{"formula": "BaYInTe4", "sg": "Pnma", "xc": "r²SCAN+rVV10", "unit-cell volume (28 atoms) [Å³]": 961.0}
{"formula": "Th2Ga", "sg": "I4/mcm", "xc": "GGA-PBE", "unit-cell volume [Å³]": 333.1, "number of atoms in the cell": 12}
{"formula": "Zn2SnO4", "sg": "Cmmm", "xc": "r²SCAN", "unit-cell volume [Å³]": 164.7, "number of atoms in the cell": 14}
{"formula": "Bi2SnTe4", "sg": "R-3m", "xc": "HSE", "unit-cell volume (hexagonal axes, Z = 3) [Å³]": 722.0}
{"formula": "pyrite-type ZnS2", "xc": "r²SCAN+D4", "unit-cell volume (Z = 4) [Å³]": 207.6}
{"formula": "PbTe", "sg": "Pm-3m", "xc": "r²SCAN", "unit-cell volume [Å³]": 63.43, "number of formula units Z": 1, "volume per atom [Å³]": 31.71}
{"formula": "GdRhC6", "sg": "P-62m", "xc": "r²SCAN", "unit-cell volume [Å³]": 188.8, "number of formula units Z": 2}
{"formula": "Nb3B2", "sg": "P4/mbm", "xc": "OFR2", "unit-cell volume [Å³]": 125.4, "number of atoms in the cell": 10, "volume per atom [Å³]": 12.54}
{"formula": "MoMnFeGa", "sg": "F-43m", "xc": "TM", "unit-cell volume (Z = 4) [Å³]": 196.8}
{"formula": "NaAgMnTe2", "sg": "Cm", "xc": "r²SCAN", "unit-cell volume [Å³]": 275.9, "number of formula units Z": 2}
{"formula": "CsMnAs", "sg": "P4/nmm", "xc": "r²SCAN+rVV10", "unit-cell volume [Å³]": 169.1, "number of atoms in the cell": 6, "volume per atom [Å³]": 28.18}
{"formula": "Fe7Pt", "sg": "Im-3m", "xc": "r²SCAN", "unit-cell volume (Z = 2) [Å³]": 197.9}
{"formula": "BaTaPO2", "sg": "P4/mmm", "xc": "SevenNet-l3i5 (machine-learned potential)", "unit-cell volume [Å³]": 85.86, "number of atoms in the cell": 5}
{"formula": "CaYZn2", "sg": "Fm-3m", "xc": "r²SCAN", "unit-cell volume (Z = 4) [Å³]": 370.0}
{"formula": "CsCl-type TlI", "sg": "Pm-3m", "xc": "r²SCAN+rVV10", "unit-cell volume [Å³]": 73.34, "number of formula units Z": 1}
{"formula": "Sr2ZrTiO6", "sg": "P4mm", "xc": "GGA-PBEsol", "unit-cell volume [Å³]": 130.2, "number of formula units Z": 1, "volume per atom [Å³]": 13.02}